Calculated properties

FeRhSc2 (P4/mmm); r2SCAN; Drude plasma energy ħΩ_p 4.47 eV; rms electron group velocity at EF 3.91 ×10⁵ m/s; interconnect figure of merit ρλ 11.1 ×10⁻¹⁶ Ω m²; smallest intraband plasma frequency 4.32 eV; highest plasma frequency ωp in any direction 4.75 eV; figure of merit ρλ along the optimal transport axis 10.4 ×10⁻¹⁶ Ω m²